Within r²SCAN+rVV10 shifted to the HSE06 gap, HgRuCl6 (C2/m) is found to have a static refractive index n(0) of 2.24, a clamped-ion dielectric permittivity ε(∞) of 5.02, a refractive index at a wavelength of 589 nm of 2.48, a long-wavelength Δn of 0.252, a double refraction for 589 nm light of 0.401 and a direct absorption onset at α = 1 μm⁻¹ of 2.21 eV. Within MACE-MPA-0 (machine-learned potential), α-AgGaO2 (R-3m) is found to have an E_f of -1.37 eV/atom. Ca3NbN3 (Cmcm, orthorhombic) was studied in DFT (PBEsol), where its S-wave velocity of the polycrystalline material equals 3.584 km/s and its θ_D from the mean sound velocity equals 464.8 K. A F dopant on an O site (FO) in CaGa2O4 (P21/c, monoclinic) (site 4e at 0.03 0.53 0.82) was studied in r²SCAN with HSE06 band edges, where its trap level E_t − E_v (1+/1-) equals 4.11 eV and its trap depth E_c − E_t (1+/1-) equals 0.77 eV.